compound; symmetry; method; result
WMoCrN3; R32; SevenNet-l3i5 (machine-learned potential); "volume of the conventional unit cell (hexagonal axes, Z = 6) 349.4 Å³; volume per atom 9.705 Å³"
LaCuO3; Pm-3m; WC; volume of the unit cell (Z = 1) 56.30 Å³
Mg3N2; P-3m1; TM; cell volume V (5 atoms) 57.09 Å³
Pd5Ag2Cu; I4/mmm; SevenNet-0 (machine-learned potential); "cell volume V 251.1 Å³; number of formula units Z 2"